Simulation summary

Compound & Symmetry & Method & Result \\
\hline
CsAuCmTe$_{3}$ & Cmcm & r²SCAN+rVV10 & D(E$_{F}$) 0.48 per eV per atom \\
VU$_{2}$Rb$_{2}$Se$_{6}$ & C2/m & r²SCAN+rVV10 & Drude plasma frequency 0.58 eV; √⟨v_F²⟩ 1.50 ×10⁵ m/s; product of resistivity and mean free path 234 ×10⁻¹⁶ Ω m²; minimum unscreened plasma frequency 0.04 eV; max. plasma freq. 0.95 eV; ρλ along the most favorable axis 91.6 ×10⁻¹⁶ Ω m² \\
Cs2UO2Br4 & P21/c & r²SCAN+rVV10 & Bader volume averaged over Cs sites 37.7 Å^3; Bader volume averaged over U sites 16.8 Å^3; Bader volume averaged over O sites 18.0 Å^3; Bader volume averaged over Br sites 40.5 Å^3 \\
Na2BaNp2O7 & I4/mmm & r²SCAN & ΔE$_{hull}$ 47 meV atom⁻¹; atomization energy per atom 5.71 eV/atom; ρ$_{calc}$ 6.83 g/cm3; energy of formation including the spin-orbit interaction -3.000 eV/atom \\